LiO₈V₃Zn₂ [C2/c] was studied in r²SCAN+U, where its Zn 3d orbital occupancy per atom equals 9.9, its Zn 3d-band center vs. VBM (occupied states) equals -5.76 eV, its V 3d orbital occupancy per atom equals 3.0, its V 3d-band center vs. VBM (occupied states) equals -3.32 eV, its O 2p orbital occupancy per atom equals 5.1 and its O 2p-band center vs. VBM (occupied states) equals -4.19 eV.

Within r²SCAN+rVV10, CePb₂Rb₃Se₆ [C2/m] is found to have a Rb 4p orbital occupancy per atom of 6.0, a centre of gravity of the occupied Rb 4p states with respect to the Fermi energy of -10.65 eV, a Pb 6s orbital occupancy per atom of 1.9, a centre of gravity of the occupied Pb 6s states with respect to the Fermi energy of -6.86 eV, a Pb 6p orbital occupancy per atom of 1.6 and a Ce 5d orbital occupancy per atom of 2.1.

Gd₂O₇Pd₂ [Fd3̄m] was studied in DFT-r2SCAN, where its Gd 5d orbital occupancy per atom equals 1.1, its Gd 5d-band center vs. VBM (occupied states) equals -3.16 eV, its Gd 4f orbital occupancy per atom equals 7.1, its Gd 4f-band center vs. VBM (occupied states) equals -2.52 eV, its Pd 4d orbital occupancy per atom equals 7.9 and its Pd 4d-band center vs. VBM (occupied states) equals -3.53 eV.

Within DFT-r2SCAN, AlCu₂ [P3̄m1] is found to have a Cu 3d orbital occupancy per atom of 9.7, a centre of gravity of the occupied Cu 3d states with respect to the Fermi energy of -3.79 eV, an Al 3p orbital occupancy per atom of 2.8 and a centre of gravity of the occupied Al 3p states with respect to the Fermi energy of -4.25 eV.

Within DFT-r2SCAN, LiO₉P₃Pb [P1̄] is found to have a Pb 6s orbital occupancy per atom of 1.9, a Pb 6s-band center vs. VBM (occupied states) of -4.43 eV, a Pb 6p orbital occupancy per atom of 0.8, a Pb 6p-band center vs. VBM (occupied states) of -3.81 eV, a P 3p orbital occupancy per atom of 1.1 and a P 3p-band center vs. VBM (occupied states) of -5.95 eV.

CsK2TaO4 [I-42m] was studied in DFT-r2SCAN, where its O 2p orbital occupancy per atom equals 5.0 and its O 2p-band center vs. VBM (occupied states) equals -1.05 eV.

Within r²SCAN+rVV10, Ba₃Sb₄Sn₂ [C2/c] is found to have a Ba 5p orbital occupancy per atom of 6.0, a Ba 5p-band center vs. VBM (occupied states) of -13.56 eV, a Sn 5s orbital occupancy per atom of 1.4, a Sn 5s-band center vs. VBM (occupied states) of -7.70 eV, a Sn 5p orbital occupancy per atom of 2.5 and a Sb 5s orbital occupancy per atom of 1.7.

CsI₆K₅ [C2/m] was studied in r²SCAN+rVV10, where its Cs 5p orbital occupancy per atom equals 6.0, its Cs 5p-band center vs. VBM (occupied states) equals -6.81 eV, its K 3p orbital occupancy per atom equals 6.0, its K 3p-band center vs. VBM (occupied states) equals -12.32 eV, its I 5p orbital occupancy per atom equals 5.7 and its I 5p-band center vs. VBM (occupied states) equals -0.55 eV.

Within r²SCAN+U, FeGa₂O₈Te [Cmmm] is found to have a Fe 3d orbital occupancy per atom of 5.6, a centre of gravity of the occupied Fe 3d states with respect to the Fermi energy of -5.71 eV, a Ga 4s orbital occupancy per atom of 0.5, a centre of gravity of the occupied Ga 4s states with respect to the Fermi energy of -6.18 eV, a Ga 4p orbital occupancy per atom of 0.7 and a centre of gravity of the occupied Ga 4p states with respect to the Fermi energy of -4.12 eV.

Fe2Ni5Rh [Pbam] was studied in DFT-r2SCAN, where its Fe 3d orbital occupancy per atom equals 6.5, its centre of gravity of the occupied Fe 3d states with respect to the Fermi energy equals -3.73 eV, its Ni 3d orbital occupancy per atom equals 8.8, its centre of gravity of the occupied Ni 3d states with respect to the Fermi energy equals -2.39 eV, its Rh 4d orbital occupancy per atom equals 8.5 and its centre of gravity of the occupied Rh 4d states with respect to the Fermi energy equals -3.09 eV.

Al₃Sn₂Y₃Zn [P6̄2m] was studied in DFT-r2SCAN, where its Sn 5s orbital occupancy per atom equals 1.2, its centre of gravity of the occupied Sn 5s states with respect to the Fermi energy equals -8.03 eV, its Sn 5p orbital occupancy per atom equals 3.0 and its centre of gravity of the occupied Sn 5p states with respect to the Fermi energy equals -2.82 eV.

C₄H₂₀MnN₄Te₂ [C2/c] was studied in r²SCAN+rVV10, where its C 2p orbital occupancy per atom equals 3.1, its C 2p-band center vs. VBM (occupied states) equals -6.96 eV, its Te 5s orbital occupancy per atom equals 1.9, its Te 5s-band center vs. VBM (occupied states) equals -10.61 eV, its Te 5p orbital occupancy per atom equals 4.7 and its Te 5p-band center vs. VBM (occupied states) equals -1.95 eV.

Within DFT-r2SCAN, AgMoO₆Sb [P3̄1c] is found to have an Ag 4d orbital occupancy per atom of 9.8, an Ag 4d-band center vs. VBM (occupied states) of -1.38 eV, a Mo 4d orbital occupancy per atom of 3.3, a Mo 4d-band center vs. VBM (occupied states) of -5.39 eV, a Sb 5s orbital occupancy per atom of 0.7 and a Sb 5s-band center vs. VBM (occupied states) of -8.93 eV.

P₃SZr₂ [P4mm] was studied in DFT-r2SCAN, where its Zr 4d orbital occupancy per atom equals 3.0, its P 3p orbital occupancy per atom equals 3.5, its centre of gravity of the occupied P 3p states with respect to the Fermi energy equals -4.01 eV, its S 3p orbital occupancy per atom equals 4.6 and its centre of gravity of the occupied S 3p states with respect to the Fermi energy equals -4.68 eV.

Within r²SCAN+U, F₄InTi [C2/c] is found to have an In 5s orbital occupancy per atom of 1.7, an In 5s-band center vs. VBM (occupied states) of -2.61 eV, an In 5p orbital occupancy per atom of 0.5, an In 5p-band center vs. VBM (occupied states) of -5.01 eV, a Ti 3d orbital occupancy per atom of 1.9 and a Ti 3d-band center vs. VBM (occupied states) of -3.76 eV.

BBaBiO₄ [Pnma] was studied in DFT-r2SCAN, where its Ba 5p orbital occupancy per atom equals 5.9, its Ba 5p-band center vs. VBM (occupied states) equals -10.14 eV, its Bi 6s orbital occupancy per atom equals 1.7, its Bi 6s-band center vs. VBM (occupied states) equals -7.97 eV, its Bi 6p orbital occupancy per atom equals 1.5 and its Bi 6p-band center vs. VBM (occupied states) equals -2.49 eV.

C32H36N2 [P-1] was studied in r²SCAN+rVV10, where its C 2p orbital occupancy per atom equals 2.9, its C 2p-band center vs. VBM (occupied states) equals -5.62 eV, its H 1s orbital occupancy per atom equals 0.7, its H 1s-band center vs. VBM (occupied states) equals -6.23 eV, its N 2p orbital occupancy per atom equals 3.4 and its N 2p-band center vs. VBM (occupied states) equals -4.78 eV.

Within DFT-r2SCAN, Cu₂Si [Cmmm] is found to have a Cu 3d orbital occupancy per atom of 9.7, a centre of gravity of the occupied Cu 3d states with respect to the Fermi energy of -3.95 eV, a Si 3p orbital occupancy per atom of 3.2 and a centre of gravity of the occupied Si 3p states with respect to the Fermi energy of -4.94 eV.

Ga₃In₈Sn₄ [P4̄m2] was studied in DFT-r2SCAN, where its Ga 4p orbital occupancy per atom equals 1.9, its centre of gravity of the occupied Ga 4p states with respect to the Fermi energy equals -4.04 eV, its Sn 5s orbital occupancy per atom equals 1.5, its centre of gravity of the occupied Sn 5s states with respect to the Fermi energy equals -6.50 eV, its Sn 5p orbital occupancy per atom equals 2.3 and its centre of gravity of the occupied Sn 5p states with respect to the Fermi energy equals -3.18 eV.

Pt₄RhTi₅ [P4/mmm] was studied in DFT-r2SCAN, where its Ti 3d orbital occupancy per atom equals 2.8, its centre of gravity of the occupied Ti 3d states with respect to the Fermi energy equals -2.18 eV, its Rh 4d orbital occupancy per atom equals 8.3, its centre of gravity of the occupied Rh 4d states with respect to the Fermi energy equals -3.21 eV, its Pt 5d orbital occupancy per atom equals 8.9 and its centre of gravity of the occupied Pt 5d states with respect to the Fermi energy equals -4.20 eV.

Within r²SCAN+U+rVV10, Br₅MnSrTl [C2/c] is found to have a Tl 6s orbital occupancy per atom of 2.0, a Tl 6s-band center vs. VBM (occupied states) of -3.18 eV, a Tl 6p orbital occupancy per atom of 0.7, a Mn 3d orbital occupancy per atom of 5.2, a Mn 3d-band center vs. VBM (occupied states) of -2.84 eV and a Br 4p orbital occupancy per atom of 5.6.

In₂NiTi₆ [P6̄2m] was studied in DFT-r2SCAN, where its Ti 3d orbital occupancy per atom equals 2.9, its centre of gravity of the occupied Ti 3d states with respect to the Fermi energy equals -1.17 eV, its Ni 3d orbital occupancy per atom equals 8.7, its centre of gravity of the occupied Ni 3d states with respect to the Fermi energy equals -2.86 eV, its In 5s orbital occupancy per atom equals 1.2 and its centre of gravity of the occupied In 5s states with respect to the Fermi energy equals -5.87 eV.

O₇PbTa₂Tl₂ [I4/mmm] was studied in DFT-r2SCAN, where its Pb 6p orbital occupancy per atom equals 0.8, its Pb 6p-band center vs. VBM (occupied states) equals -3.62 eV, its Ta 5d orbital occupancy per atom equals 2.3, its Ta 5d-band center vs. VBM (occupied states) equals -4.22 eV, its O 2p orbital occupancy per atom equals 4.9 and its O 2p-band center vs. VBM (occupied states) equals -2.68 eV.

Within DFT-r2SCAN, La2Ru3Si5 [Ibam] is found to have a Si 3p orbital occupancy per atom of 2.7 and a centre of gravity of the occupied Si 3p states with respect to the Fermi energy of -3.59 eV.